First-principles data

trigonal ZnBaO2 [P3_121, #152] | r2SCAN | Fröhlich α for holes 5.6 | Frohlich parameter (electron) 1.9